First-principles data

Electrons in the conduction band of tetragonal spinel Zn2GeO4 was studied in r2SCAN+SOC, where its highest power factor over relaxation time (600 K) equals 5.9 ×10¹⁰ W/(m K² s) and its highest power factor over relaxation time (900 K) equals 11 ×10¹⁰ W/(m K² s).
CeTiGe (I4/mmm) was studied in r2SCAN, where its absorption of a small sphere in water (400 to 700 nm) equals 15 μm²/μm³ and its absorption of a small sphere in water (700 to 1350 nm) equals 4.9 μm²/μm³.
W5Si3 (101) grown on NiF2 (101) was studied in r2SCAN+rVV10 (remark: this method failed a lab check: work of separation), where its work of separation equals 1.41 J/m².
Within r2SCAN+SOC, electrons in the conduction band of Pd5SnSi (P4/mmm) (remark: The undoped crystal's own electrons and holes change the coefficient by 10 μV/K or more up to 10²¹ per cm³ at 300 K, up to 10²¹ at 600 K and up to 10²¹ at 900 K, and the second set's often at heavier doping and lower temperature too. Those values, of which some even have their sign reversed, hang on the overlap, and on giving electrons and holes the same relaxation time) is found to have a Seebeck coefficient at 600 K (doping 1e+18 per cm³) of 7 μV/K, a Seebeck coefficient at 600 K (doping 1e+19 per cm³) of 7 μV/K, a Seebeck coefficient at 600 K (doping 1e+20 per cm³) of 6 μV/K and a Seebeck coefficient at 600 K (doping 1e+21 per cm³) of -2 μV/K.
TaNi (P4/mmm) was studied in LDA, where its elastic constant C13 equals 192.7 GPa, its elastic constant C33 equals 345.6 GPa, its elastic constant C44 equals 119.5 GPa, its Poisson's ratio (Hill average) equals 0.382, its longitudinal speed of sound in a polycrystal equals 4.676 km/s and its transverse speed of sound in a polycrystal equals 2.042 km/s.
The (10-10) surface of Nb3Se4 (P63/m) was studied in r2SCAN, where its surface energy equals 0.63 J/m2.
Sr3Mn2VO9 (P2/c) was studied in r2SCAN+U, where its elastic constant (C46) equals 33.2 GPa.
C13H16N4O7 (P-1) was studied in r2SCAN+rVV10, where its mean Bader charge (C) equals 0.73 e, its mean Bader charge (H) equals 0.27 e, its mean Bader charge (O) equals -1.23 e and its mean Bader charge (N) equals -1.33 e.
Within SG4, SrLa2SnO6 (R-3) (lattice parameters set to CaLa2SnO6 values) is found to have a calculated band gap of 4.13 eV.
A germanium-on-nitrogen antisite in MgGeN2 (Cm) (Wyck. 2a, frac. coords. 0.2 0 0.09) was studied in r2SCAN with HSE06 band edges (remark: further charges may be stable), where its unpaired electrons (charge +2) equals 1, its unpaired electrons (charge +1) equals 0.00, its unpaired electrons (charge 0) equals 1 and its unpaired electrons (charge -1) equals 0.00.
Within HSE06+SOC, holes in Li4(OH)3Cl (P2_1/m) (remark: The holes are so heavy that they may hop rather than move in bands, which the calculation assumes) is found to have a Seebeck coefficient at 600 K (doping 1e+18 per cm³) of 847 μV/K, a Seebeck coefficient at 600 K (doping 1e+19 per cm³) of 649 μV/K, a Seebeck coefficient at 600 K (doping 1e+20 per cm³) of 451 μV/K and a Seebeck coefficient at 600 K (doping 1e+21 per cm³) of 256 μV/K.
Within r2SCAN+rVV10, Sb2S3 (P21/c) (remark: without LO-TO splitting) is found to have a highest zone-center phonon frequency of 350 cm-1.
Within r2SCAN+rVV10, amorphous Si27.5Ca16.1O27.1N29.3 (remark: a learned potential made the glass) is found to have a Cahill-Pohl minimum thermal conductivity at 300 K of 1.3 W/(m K), a Cahill-Pohl minimum thermal conductivity at high temperature of 1.6 W/(m K), a longitudinal speed of sound of 7.44 km/s and a transverse speed of sound of 4.06 km/s.
BaY4Si5O17 (P21/m) was studied in HSE06, where its formation energy equals -3.34 eV/atom.
Within r2SCAN, La3SnSi (Cmmm) is found to have an elastic constant (C11) of 107 GPa, an elastic constant (C12) of 41.8 GPa, an elastic constant (C13) of 27.8 GPa, an elastic constant (C22) of 76.4 GPa, an elastic constant (C23) of 35.1 GPa and an elastic constant (C33) of 87.8 GPa.
BaAg2Se2 (I4/mmm) was studied in r2SCAN+rVV10, where its energy above hull equals 9 meV/atom, its cohesive energy equals 3.83 eV/atom and its density equals 6.92 g/cm³.
Cr3MoB4 (Cm) was studied in PBEsol, where its density of states within about 0.4 eV of the Fermi level equals 0.637 states/eV per atom and its energy of mixing from CrB and MoB in the Cmcm structure equals 36.28 meV/atom.
Nitrogen at an interstitial site in cassiterite (SnO2) was studied in DD-RSH-CAM (remark: further charges may be stable), where its transition level above valence band (+3/+2) equals 1.89 eV, its transition level below conduction band (+3/+2) equals 2.25 eV, its transition level above valence band (+2/+1) equals 2.55 eV, its transition level below conduction band (+2/+1) equals 1.60 eV, its transition level above valence band (+1/0) equals 3.04 eV and its transition level below conduction band (+1/0) equals 1.10 eV.
Within r2SCAN, Er3Cu4Sn4 (Immm) is found to have a field gradient Vzz (Cu) of -1.83 ×10²¹ V/m², a field gradient's asymmetry (Cu) of 0.71, a quadrupole coupling size (Cu) of 9.74 MHz and a highest NQR line (Cu) of 5.26 MHz.
Within r2SCAN, Nd2Mn3Cu9P7 (P-6) is found to have a permittivity at 633 nm (ε1) of 10 and a permittivity at 633 nm (ε2) of 21.
Oxygen on the arsenic site in Be2Ge2AsP3 (C2) (at the allowed chemical potentials that minimize its formation energy) was studied in r2SCAN with HSE06 band edges (remark: further charges may be stable), where its formation energy with Fermi level in mid gap equals 3.81 eV.
YMn2Si (R3m) was studied in r2SCAN, where its formation energy equals -0.40 eV/atom.
Lithium on the magnesium site in CaMg2Bi2 (P-3m1) (at the allowed chemical potentials that minimize its formation energy) was studied in r2SCAN+rVV10 with HSE06 band edges, where its formation energy with Fermi level in mid gap equals -0.26 eV.
Nd3VO4Se3 (Pm) was studied in r2SCAN (remark: 4f levels left out), where its energy above hull equals 135 meV/atom, its density equals 6.13 g/cm³ and its net moment without 4f moments equals 2 μB per formula unit.